NbErBa2O6 (Fm-3m, cubic) by PBEsol (remark: other calculations of this phase find no net moment) → total magnetic moment 3.0 μB per formula unit
Pt3NiMn4 (P4/mmm, tetragonal) by PBE → net moment per formula unit 0.00 μB
2H-TaNaS2 by r²SCAN → total spin moment 0.00 μB/formula unit
ZnHg3Cs2F12 (R-3m, rhombohedral) by r²SCAN → magnetic moment 0.00 μB/formula unit
HfNpPa2Bi2O12 (C2/m, monoclinic) by HSE06 (remark: the magnetic order is undecided) → magnetic moment 0.00 μB/formula unit
AuSBr (P21/c, monoclinic) by r2SCAN+D4 → net moment per formula unit 0.00 μB
Co2Pt2SiGe (P-6m2) by PBE (remark: another spin order may be lower) → total magnetic moment per formula unit 2.29 μB
Cu4CaP2 (P42/mnm, tetragonal) by r2SCAN+rVV10 → total spin moment 0.00 μB per formula unit
ScCu2F8 (C2/m, monoclinic) by r²SCAN → magnetic moment 0.00 μB/formula unit
PdLa4Si3 (Pmm2, orthorhombic) by r²SCAN (remark: the magnetic order is undecided) → magnetic moment 0.09 μB/formula unit
Ge8H24N6NiO4 (P-1) by HSE06+SOC (remark: another spin order may be lower) → total magnetic moment per formula unit 2.00 μB
Cu7Al7Cr6Se20 (C2) by HSE06+D3 → net moment per formula unit 24.0 μB
RbOH (R3m, rhombohedral) by r2SCAN+rVV10 → net magnetic moment 0.00 μB/formula unit
MoGdC2 (Pnma, orthorhombic) by r²SCAN → net moment 0.00 μB/formula unit
GaCuSc (Pnma, orthorhombic) by PBE → magnetic moment 0.00 μB/formula unit
Ga3As2SCl (R3m, rhombohedral) by vdW-DF3-opt2 → magnetic moment 0.00 μB per formula unit